A Li_{Zn} center in F7K3Zn2 in #139 (under the most favorable growth conditions for the defect) was studied in r2SCAN with HSE06 band edges (remark: further charges may be stable), where its defect formation energy with E_F halfway between the VBM and CBM equals -1.58 eV.
Al7Ti3 in #12 was studied in r²SCAN, where its formation enthalpy equals -0.45 eV/atom.
Within r²SCAN, CrVW2 in #225 is found to have an ε′(633 nm) of 4.4 and an imaginary permittivity ε″ at 633 nm of 27.
F6Fr2LuTl in #225 was studied in r2SCAN shifted to the HSE06 gap + spin-orbit coupling, where its photon energy hν at the 10 per micron onset of direct absorption equals 5.82 eV, its absorption coefficient at 589 nm from direct transitions equals 0.00 per μm and its limiting efficiency of a 0.5-micrometre-thick solar cell based on the direct absorption spectrum equals 0.0 %.
Gd3NaO14Sb2Ti2 in #12 was studied in r2SCAN shifted to the HSE06 gap, where its refractive index for 589 nm light polarised at an angle of 4° to the a-axis equals 2.06, its RI at 589 nm (along b) equals 2.07 and its refractive index at 589 nm nearly normal to the ab plane equals 2.13.
A Cl_{O} center in amorphous La2O3 (site average at E_F = E_v, μ values from the Cl2 and O2 molecules) was studied in HSE (remark: this method failed its lab check; a learned potential made the glass; the carrier often lies away from the defect), where its defect formation energy (q = 0) equals 2.62 eV and its defect formation energy (q = -1) equals 7.01 eV.
Within r2SCAN+rVV10, Sr5Sb3F in I4/mcm (at 300 K) is found to have a force from third-order IFCs as % of that from second-order IFCs at classical thermal displacements of 18, a % of heat-carrying phonon scattering from 4ph processes of 16 and a wave-like tunneling share of κ_L in percent of 19.
ordered CaSe0.2S0.8 in #12 was studied in r²SCAN, where its formation enthalpy equals -2.43 eV/atom.